1. Sn2Ag2Ba(100) slab (I4/mmm), 7.2 Å film: MS-B86bl (remark: doubtful: it includes the strain energy of another functional's geometry) specific surface energy 0.7 J/m²
2. Li3CuS2 (Ibam), (101) surface: r²SCAN+rVV10 specific surface energy 0.7 J/m²
3. AlMg2AgS4(110) slab (I-4): DFT (r2SCAN) specific surface energy 0.7 J/m²
4. Mn3Ti2Zr(20-25) slab (R3m): DFT (r2SCAN) specific surface energy 2.0 J/m²
5. MgCdSe2 (Pna21), (120) surface: r²SCAN+rVV10 specific surface energy 0.5 J/m²
6. D8m Cr5Si3(101) slab, no spin: DFT-PBEsol specific surface energy 2.7 J/m²
7. rock-salt KH(100) slab: DFT (r2SCAN) specific surface energy 0.2 J/m²
8. Y6AsP2Te3(10-1) slab (C2/m), top layer 3 Y, then AsP2Te3: r²SCAN+rVV10 specific surface energy 0.8 J/m²
9. ordered Hg0.4Cd0.4Zn0.2Se(100) slab (I-4m2), top layer Hg2Cd2ZnSe5, then Hg2Cd2ZnSe5: r²SCAN+rVV10 specific surface energy 0.4 J/m²
10. Ga3Pt5(221) slab (Cmmm), top layer PtGa, then Pt3Ga: DFT (r2SCAN) specific surface energy 1.2 J/m²
11. Mn3Ge5(100) slab (P-4n2), top layer Ge (out of 3 Ge), then Ge, Ge, 2 Ge (out of 3 Ge), 6 Mn and 3 Ge: DFT (r2SCAN) specific surface energy 1.1 J/m²
12. BaMgGaSn2 (I-4m2), (100) surface, 9.4 Å film: DFT-PBEsol specific surface energy 0.6 J/m²
13. SnZnAsP(211) slab (I212121): DFT (r2SCAN) specific surface energy 0.7 J/m²
14. SnHg2Se4(100) slab (I-4): r²SCAN+rVV10 specific surface energy 0.6 J/m²
15. Ga2InAs2Sb(100) slab (Imm2), 8.4 Å film: hybrid DFT (HSE06) (remark: doubtful: it includes the strain energy of another functional's geometry) specific surface energy 0.5 J/m²
16. PdHo2O4(311) slab (Cmce): r²SCAN+rVV10 (remark: may be polar) specific surface energy 1.8 J/m²